Sc4Pd2Al (R-3m, no. 166) / r²SCAN / stiffness matrix element C11 120 GPa / stiffness matrix element C12 95.8 GPa / stiffness matrix element C13 61.0 GPa / stiffness matrix element C33 118 GPa / stiffness matrix element C44 40.1 GPa / stiffness matrix element C14 4.6 GPa
Zr3V3N4 (R32, no. 155) / SG4 / volume per atom 12 A^3/atom
FeCo2Ni3 (P21/m) / r²SCAN / worst-axis resistivity scaling figure of merit ρ0 × λ 12.4 ×10⁻¹⁶ Ω m² / transport spin polarization Pt 72 %
I3F (Cmc21, no. 36) / PET-MAD-S 1.6+D3(BJ) (machine-learned potential) / volume per atom 36 A^3/atom